DFT-PBEsol run on Li4Ge2S5O (Cm) finished: volume of the unit cell = 426.8 Å³, number of atoms in the cell = 24
PET-MAD-S 1.6 (machine-learned potential) run on TiMo3N2 (Imm2) finished: volume of the unit cell (12 atoms) = 142.7 Å³
DFT-r2SCAN run on NbSiC2 (P63mc) finished: volume of the unit cell = 98.44 Å³, number of atoms in the cell = 8
PET-OMat-S (machine-learned potential) run on Hf3Ru2Ni (P4/mmm) finished: volume of the unit cell = 100.4 Å³, number of atoms in the cell = 6
DFT-PBEsol run on Ni2GaSnAl (P2/m) finished: volume of the unit cell = 148.2 Å³, number of atoms in the cell = 10
SevenNet-l3i5 (machine-learned potential) run on YTaO4 (Cmc21) finished: volume of the unit cell (Z = 4) = 327.4 Å³
DFT-PBEsol run on SrMg4O5 (C2/m) finished: volume of the unit cell (Z = 2) = 223.3 Å³
MACE-MPA-0 (machine-learned potential) run on In3Ga5Sb5As3 (Pmm2) finished: volume of the unit cell = 476.0 Å³, number of formula units Z = 1
r²SCAN+rVV10 run on MgPtTe2Br2 (P-3m1) finished: volume of the unit cell = 326.0 Å³, number of atoms in the cell = 12
DFT-PBE run on Li2SbNbO6 (R3) finished: volume of the unit cell (hexagonal axes) = 322.1 Å³, number of atoms in the cell = 30
PET-OMAD-S (machine-learned potential) run on HfZr2Zn3 (P4/mmm) finished: volume of the unit cell = 106.1 Å³, number of atoms in the cell = 6
DFT-r2SCAN run on HgZnTi2O6 (R3) finished: volume of the unit cell (hexagonal axes) = 329.7 Å³, number of atoms in the cell = 30
DFT-r2SCAN run on CsI3 (R-3m) finished: volume of the unit cell (hexagonal axes) = 908.9 Å³, number of atoms in the cell = 12
DFT-PBEsol run on CdZrO3 (R3c) finished: volume of the unit cell (hexagonal axes, 30 atoms) = 387.1 Å³, volume per atom = 12.90 Å³
DFT-PBE run on Ti3CN2 (Immm) finished: volume of the unit cell = 117.3 Å³, number of atoms in the cell = 12
DFT-r2SCAN run on LiSc2Pb (I4/mmm) finished: volume of the unit cell = 175.8 Å³, number of formula units Z = 2, volume per atom = 21.98 Å³